{"formula": "Bi2Ta3S6", "sg": "P63/mcm", "xc": "r2SCAN meta-GGA", "percent change of axes for 1 percent of volume (a)": 0.30, "percent change of axes for 1 percent of volume (c)": 0.39}
{"formula": "IrPTe", "sg": "Pbca", "case": "H interstitial", "xc": "HSE06 hybrid DFT", "transition level above valence band (+1/-1) [eV]": 1.07, "transition level below conduction band (+1/-1) [eV]": 0.46}
{"formula": "LaMo2Si2C", "sg": "P4/mmm", "case": "Sn substituting for Si, 1 in 8", "xc": "GGA-PBEsol", "density of states within about 0.4 eV of the Fermi level [states/eV per atom]": 0.525}
{"formula": "MoFeB2", "sg": "Amm2", "xc": "r2SCAN meta-GGA", "magnetic moment [μB per atom]": 0.59}
{"formula": "Ba8ZrTi7O24", "sg": "I4mm", "case": "migration of the Ba vacancy, ion charge: 2, path: the easiest", "xc": "HSE06 on a learned potential's paths", "migration barrier [eV]": 4.23}
{"formula": "delafossite CuAlO2", "sg": "R-3m", "xc": "TPSS", "electron effective mass [electron masses]": 0.69}
{"formula": "NiCo2GeSi2", "sg": "P4mm", "case": "on the lattice of RuCo2GeSi2", "xc": "PET-OMat-S (machine-learned potential)", "lowest optical phonon at the zone centre (negative if imaginary) [cm⁻¹]": 45.13}
{"formula": "CeY2In3Te6", "sg": "C2/m", "xc": "r²SCAN+rVV10", "effective density of valence states at 300 K [per cm³]": 1e+18, "distance to the next valence band of its spin [eV]": 1.59, "distance to the valence top of the other spin [eV]": 0.20}
{"formula": "calcite-type SrCO3", "xc": "DD-PBE0", "computed band gap [eV]": 8.59}
{"formula": "Mn3Sn3Te2O16", "sg": "Cm", "xc": "r²SCAN+U", "electron mass (along b) [m_e]": 1.9, "electron mass (along a) [m_e]": 2.4}
{"formula": "Rh3SnB", "sg": "P4/mbm", "xc": "r2SCAN meta-GGA", "shear modulus [GPa]": 73.7, "Young's modulus [GPa]": 199, "Poisson ratio": 0.35, "density [g/cm³]": 10.5, "hydrostatic bulk modulus [GPa]": 217, "universal anisotropy index": 0.14}
{"formula": "SrRh4Sn6", "sg": "I-42m", "xc": "r2SCAN meta-GGA", "remark": "metallic, and in good metals electrons carry most of the heat", "bulk over shear modulus": 1.92, "longitudinal sound speed [km/s]": 4.71, "transverse sound speed [km/s]": 2.61, "mean sound speed [km/s]": 2.91, "Debye temperature [K]": 311, "minimum lattice thermal conductivity [W/(m K)]": 0.71}
{"formula": "Tl2CeAg2Te4", "sg": "C2/m", "xc": "r²SCAN + spin-orbit coupling", "valence spin splitting [meV]": 0.00, "valence spin splitting coefficient α [eV Å]": 0.00, "conduction spin splitting [meV]": 0.00, "conduction spin splitting coefficient α [eV Å]": 0.00}
{"formula": "Sr2SiTe2Se2", "sg": "P21/m", "xc": "r²SCAN and r²SCAN+rVV10", "highest polar longitudinal frequency [cm-1]": 419}
{"formula": "Sr2NI", "sg": "R-3m", "xc": "r2SCAN meta-GGA", "elastic constant C33 [GPa]": 84.47, "elastic constant C44 [GPa]": 25.59, "Poisson's ratio (Hill average)": 0.246, "longitudinal speed of sound in a polycrystal [km/s]": 4.147, "transverse speed of sound in a polycrystal [km/s]": 2.406, "elastic Debye temperature [K]": 264.9}
{"formula": "Ge4SeS3", "sg": "P-1", "case": "p-type carriers", "xc": "r²SCAN + spin-orbit coupling", "remark": "The undoped crystal's own electrons and holes change the coefficient by 10 μV/K or more up to 10¹⁸ per cm³ at 900 K, and the second set's often at heavier doping and lower temperature too. Those values hang on the gap, and on giving electrons and holes the same relaxation time. r2SCAN usually makes a gap too narrow. HSE06 gives these bands a gap of 1.60 eV", "highest power factor over relaxation time (with a coefficient of at least 100 microvolt per K, 300 K) [×10¹⁰ W/(m K² s)]": 7.1}